DFT results

hybrid DFT (HSE06) predicts that Cr2InB2 (Cmmm) has a volume of the unit cell of 105.1 Å³ and a number of formula units Z of 2.

r²SCAN+rVV10 predicts that Tm2ZrS5 (Pnma) has a volume of the conventional unit cell (32 atoms) of 626.2 Å³.

DFT-PBEsol gives Cu3NbS3Se (R3m) a unit cell volume (hexagonal axes, 24 atoms) of 488.9 Å³.

r²SCAN+rVV10 predicts that SrGeOS2 (P212121) has a volume of the conventional unit cell of 451.2 Å³, a number of formula units Z of 4 and a volume per atom of 22.56 Å³.

CHGNet 0.3.0 (machine-learned potential) predicts that Pb3Sn3WO12 (R3) has a volume of the unit cell (hexagonal axes, 57 atoms) of 820.6 Å³ and a volume per atom of 14.40 Å³.

PET-OMat-S (machine-learned potential) gives Au2In (P63/mmc) a cell volume of 118.7 Å³, a number of atoms in the cell of 6 and a volume per atom of 19.78 Å³.

DFT (r2SCAN) predicts that CsPN2 (Cmce) has a volume of the conventional unit cell (Z = 8) of 582.4 Å³.

HSE06+D3(BJ) predicts that In2SnSi3O11 (P1) has a volume of the unit cell (17 atoms) of 235.2 Å³ and a volume per atom of 13.83 Å³.

PET-MAD-S 1.6 (machine-learned potential) gives Li2SnPbI6 (P4/mmm) a cell volume of 487.7 Å³ and a number of atoms in the cell of 10.

r²SCAN+rVV10 gives SrZrN2 (R-3m) a cell volume V (hexagonal axes) of 173.5 Å³ and a number of formula units Z of 3.

DFT (r2SCAN) predicts that Ca8Nb7VO24(O2)4 (P1) has a unit-cell volume of 669.1 Å³ and a number of formula units Z of 1.

DFT (r2SCAN) predicts that La2YHf (Pmmm) has a unit cell volume of 125.5 Å³ and a number of formula units Z of 1.

DFT-PBEsol predicts that Ac4SeS3Cl4 (P-43m) has a volume of the unit cell (Z = 1) of 343.2 Å³ and a volume per atom of 28.60 Å³.

BLYP+D3(BJ) predicts that Rb2NaP (P63/mmc) has a volume of the unit cell of 255.4 Å³, a number of formula units Z of 2 and a volume per atom of 31.93 Å³.

SevenNet-0 (machine-learned potential) predicts that Zn2InAl3O8 (Cm) has a cell volume V of 303.3 Å³ and a number of formula units Z of 2.

DFT-PBE gives CoNiCu (I4mm) a unit cell volume of 67.79 Å³, a number of atoms in the cell of 6 and a volume per atom of 11.30 Å³.

r²SCAN+rVV10 gives La2GaSe (Cmcm) a conventional cell volume (Z = 4) of 453.4 Å³ and a volume per atom of 28.34 Å³.

DFT (r2SCAN) predicts that Ba2PtZn (R3m) has a cell volume (hexagonal axes) of 453.7 Å³ and a number of atoms in the cell of 12.

MS-PBEl gives Nb2BAs (P63/mmc) a unit-cell volume (Z = 2) of 118.0 Å³ and a volume per atom of 14.75 Å³.

DFT-PBEsol predicts that Cu (copper) has a unit cell volume (4 atoms) of 45.24 Å³ and a volume per atom of 11.31 Å³.

DFT (r2SCAN) predicts that Sc2ZrN2 (Immm) has a unit cell volume of 142.3 Å³ and a number of atoms in the cell of 10.

DFT-PBE predicts that Mg2TiSiO6 (R3) has a cell volume (hexagonal axes) of 292.2 Å³, a number of formula units Z of 3 and a volume per atom of 9.741 Å³.

mBEEF gives elpasolite Cs2NaYbCl6 a unit cell volume (Z = 4) of 1240 Å³ and a volume per atom of 30.99 Å³.

DFT-PBEsol gives perovskite magnesium metagermanate (Pnma) a cell volume V (Z = 4) of 184.7 Å³.

DFT (r2SCAN) gives Mo3O8 (Cmmm) a unit cell volume (22 atoms) of 292.6 Å³ and a volume per atom of 13.30 Å³.

r²SCAN+rVV10 predicts that KNi2AlO6 (Cm) has a volume of the unit cell (Z = 2) of 254.6 Å³ and a volume per atom of 12.73 Å³.

PET-OMAD-S+D3(BJ) (machine-learned potential) gives Hf3TiS4Se4 (Cm) a unit cell volume of 496.6 Å³ and a number of atoms in the cell of 24.

DFT-PBEsol predicts that CuBO2 (P21/c) has a unit cell volume of 177.3 Å³, a number of formula units Z of 4 and a volume per atom of 11.08 Å³.

PET-OMat-S (machine-learned potential) gives empressite (AgTe) a cell volume V of 859.2 Å³ and a number of formula units Z of 16.

r²SCAN+D3(BJ) gives Hf2SnSe6 (P-3m1) a unit-cell volume (Z = 1) of 230.5 Å³ and a volume per atom of 25.61 Å³.

DFT-PBEsol predicts that Mg3Hf2ZrPd6 (Immm) has a unit cell volume (Z = 2) of 402.9 Å³.

SevenNet-l3i5 (machine-learned potential) gives Y4In3Cu (Im-3m) a cell volume (Z = 2) of 412.1 Å³.